formula	space group	functional	effective mass of electrons [mₑ]
GeSn2S5Se	P3m1	rVV10	0.41
In3SeF7	P3m1	r²SCAN+rVV10	0.56